Compound  Space group  Functional  Result
B2 RuTi  Pm-3m  mBEEF  cell volume V 28.62 Å³; number of formula units Z 1
SnHfS2Te2  P3m1  DFT (LDA)  unit cell volume 148.8 Å³; number of atoms in the cell 6; volume per atom 24.81 Å³
zinc blende aluminium phosphide  -  GFN1-xTB (tight binding)  unit cell volume (Z = 4) 172.0 Å³; volume per atom 21.50 Å³
zinc selenite  Pbca  optB86b-vdW  cell volume (40 atoms) 536.8 Å³
CdZn2S3  Cmc2_1  DFT-r2SCAN  cell volume V 512.8 Å³; number of atoms in the cell 24
carbon ditelluride  P4_2/mnm  r2SCAN+D3(BJ)  unit cell volume (Z = 2) 218.2 Å³; volume per atom 36.36 Å³
IrCoSb2P2  Pc  DFT-r2SCAN  volume of the conventional unit cell (Z = 2) 210.6 Å³
RhNaSe2  P-3m1  DFT-r2SCAN  unit cell volume 81.44 Å³; number of atoms in the cell 4
Ta4Hf2C5  C2/c  DFT-r2SCAN  volume of the conventional unit cell 549.6 Å³; number of formula units Z 4
CuPtPTe2  Cmc2_1  DFT-PBEsol  cell volume 422.2 Å³; number of formula units Z 4; volume per atom 21.11 Å³
Al9WTa2  Fmmm  DFT-PBE  unit cell volume (48 atoms) 754.4 Å³
TaWO4  P-42_1m  DFT-PBE  cell volume 140.4 Å³; number of formula units Z 2
Zn2La3N3P2  I4/mmm  HISS  cell volume V (Z = 2) 337.2 Å³; volume per atom 16.86 Å³
HfLiNO  Pmmn  DFT-PBEsol  volume of the unit cell 83.89 Å³; number of formula units Z 2
SnAu3Sb2  Fmmm  PET-OMAD-S (machine-learned potential)  cell volume (Z = 4) 543.7 Å³
Pd12In3Sn  P4/mmm  DFT-HSE06  unit cell volume (16 atoms) 256.5 Å³
Al4As3N  Pm-3m  DFT (LDA)  conventional cell volume (Z = 1) 125.6 Å³
FeB-type MnB  Pnma  DFT-r2SCAN  cell volume (8 atoms) 66.56 Å³
Cs4Mn3SnCl12  Im-3m  r2SCAN+U+rVV10  cell volume V (40 atoms) 1125 Å³
Sn2P3O10  Cm  DFT-r2SCAN  cell volume V (30 atoms) 390.5 Å³
PbB2O3F2  Pba2  r2SCAN+rVV10  volume of the unit cell 168.5 Å³; number of formula units Z 2; volume per atom 10.53 Å³
Nb16CuBa7O48  Pm  r2SCANh  volume of the unit cell 974.9 Å³; number of atoms in the cell 72
Zr2Ag3  P4/nmm  DFT-r2SCAN  unit cell volume (Z = 2) 193.4 Å³; volume per atom 19.34 Å³
CuLa2Ca  P4/mmm  WC  unit cell volume 124.3 Å³; number of atoms in the cell 4
Bi4Co6Li  P-6m2  MACE-MPA-0 (machine-learned potential)  cell volume (11 atoms) 188.0 Å³; volume per atom 17.09 Å³
cadmium orthostannate  Fd-3m  SevenNet-l3i5 (machine-learned potential)  unit cell volume (Z = 8) 812.4 Å³
LuKOF2  P4/mmm  DFT-PBE  cell volume 83.90 Å³; number of formula units Z 1
Bi3Pd4Sb  P-6m2  DFT-PBE  volume of the conventional unit cell 185.0 Å³; number of formula units Z 1
La2TeS  P63/mmc  PET-MAD-S 1.6 (machine-learned potential)  volume of the conventional unit cell 237.4 Å³; number of formula units Z 2; volume per atom 29.67 Å³
anti-rutile dititanium nitride  -  DFT (LDA)  unit-cell volume 70.41 Å³; number of atoms in the cell 6
NbZr2CN  C2  HSE12s  unit-cell volume (Z = 4) 277.2 Å³
CdAgCsSe2  I-4m2  SevenNet-0 (machine-learned potential)  unit cell volume 308.9 Å³; number of formula units Z 2